Formula	Symmetry	Theory	Unit cell volume (hexagonal axes, Z = 3) [Å³]
Cd2YSbO6	R3	r2SCAN	395.0